{"compound": "TaNb3O8", "space_group": "C2/m", "method": "MACE-MPA-0 (machine-learned potential)", "volume of the conventional unit cell [Å³]": 292.4, "number of formula units Z": 2}
{"compound": "Sr3NpO6", "space_group": "R-3", "method": "r²SCAN+U", "volume of the conventional unit cell (hexagonal axes) [Å³]": 1041, "number of atoms in the cell": 60}
{"compound": "TaAu", "space_group": "Pmmn", "method": "PBEsol", "volume of the conventional unit cell [Å³]": 68.77, "number of atoms in the cell": 4}
{"compound": "PdPtSi", "space_group": "P4/nmm", "method": "PBEsol", "volume of the conventional unit cell (Z = 2) [Å³]": 88.63, "volume per atom [Å³]": 14.77}
{"compound": "Ra3Lu4O9", "space_group": "R-3m", "method": "r2SCAN", "volume of the conventional unit cell (hexagonal axes, Z = 3) [Å³]": 796.8}
{"compound": "LiTaSe3", "space_group": "R3c", "method": "PBEsol", "volume of the conventional unit cell (hexagonal axes) [Å³]": 640.5, "number of atoms in the cell": 30}
{"compound": "W3CrB4", "space_group": "Imm2", "method": "r2SCAN", "volume of the conventional unit cell (16 atoms) [Å³]": 159.4}
{"compound": "La2Pd2Pb", "space_group": "P4/mbm", "method": "r2SCAN", "volume of the conventional unit cell (10 atoms) [Å³]": 253.0}